[r²SCAN+rVV10] Hf1 Lu2 S6 Sn1 (space group R3): unit cell volume (hexagonal axes) = 704.4 Å³, number of atoms in the cell = 30
[PBEsol] Al1 Mo5 Pt1 Ti1 (space group Pmm2): unit cell volume = 121.0 Å³, number of atoms in the cell = 8